Calculated properties

[r2SCAN+rVV10] C3H15Mo3N3S4 [P-1]: calculated band gap = 0.64 eV
[r2SCAN+rVV10 shifted to the HSE06 gap] KHg2AlBr4 [P1]: RI at 589 nm (⊥ ac plane) = 1.97, refractive index n for 589 nm light polarised at 26° to the c axis = 2.02, refractive index n along [100] at λ = 589 nm = 2.79
[r²SCAN] Ta5Mn4Rh [P4/mmm]: optical absorption per unit volume of a small spherical particle in water between 400 and 700 nm = 7.9 μm²/μm³, optical absorption per unit volume of a small spherical particle in water between 700 and 1350 nm = 3.7 μm²/μm³
[r²SCAN] InAl4S7 [Pmn21]: electron effective mass m* = 24.00 m_0
[HSE06] ScInS2 [R-3m]: mean atomic volume = 22.8 Å³/atom
[HSE03] ScTiN [Pnma], (100) slab, 10.6 Å film (remark: doubtful: it includes the strain energy of another functional's geometry): surface energy = 1.75 J/m^2
[r²SCAN] ordered In0.5Al0.5N [Pna21], (010) slab, outermost layer N, subsurface InAl, from the bulk band edges: surface electron affinity (EA) = 3.90 eV
[SevenNet-l3i5 (machine-learned potential)] Pb2NbSnO6 [P4/mmm]: enthalpy of formation = -1.64 eV per atom
[HSE06+BSE] K2HfCl2Br4 [C2/m]: binding energy E_b of the lowest-energy direct exciton = 1.511 eV, lowest dipole-allowed exciton energy = 3.078 eV, index of refraction at 589 nm (excitons included) = 1.981
[self-consistent phonons (a learned potential corrected by r2SCAN, on DFT's structure as the potential relaxed it when warm)] Ba2TaO4 [I4/mmm], temperature: 300: static ω_min in the supercell (SCPH, r2SCAN-corrected ML potential, T = 300 K) = 27 cm-1, lowest cell-doubling ω_static (SCPH, 300 K, r2SCAN-corrected MLP) = 42 cm-1, static frequency of the lowest-lying zone-centre optic mode at 300 K by SCPH with an interatomic potential corrected to the r2SCAN level = 90 cm-1, degree of anharmonicity at 300 K with zero-point vibrations included (SCPH, ML potential corrected to r2SCAN) = 0.23, V(300 K) from SCPH with an ML potential corrected to r²SCAN = 16.17 Å³/atom, SCPH lattice vibrational free energy at 300 K (r2SCAN-corrected machine-learned force field) = 7.6 meV atom⁻¹
[r2SCAN+rVV10] ZrTa2Te6 [C2/m]: bulk modulus B_0 = 32 GPa
[HSE06] skutterudite IrSb3: calculated band gap = 0.68 eV
[r²SCAN] Na2O2 [P-62m], at 300 K: frequency at 50% cumulative lattice thermal conductivity for 100 nm grains = 115 cm-1, frequency at 90% cumulative lattice thermal conductivity for 100 nm grains = 259 cm-1
[r²SCAN] Cs2PdHg2H4 [I4/mmm]: calculated smallest direct gap including spin–orbit coupling (SOC) = 0.52 eV
[r2SCAN+U] Sr5La3Mn4W4O24 [P1]: effective electron mass at 13° to the a* axis = 1.3 m_0, m_e* at 20° from [1−1−1] = 1.4 m_0, electron effective mass at 6° from the b axis = 4.6 m_0
[r2SCAN+U] NiPd3O6 [Cmmm]: Néel transition temperature = 25 K, MFA critical temperature T_c = 38 K, Curie–Weiss temperature = -32 K, spin-wave bandwidth = 11 meV, highest magnon speed = 4.6 km s⁻¹, minimum spin-wave velocity = 3.3 km s⁻¹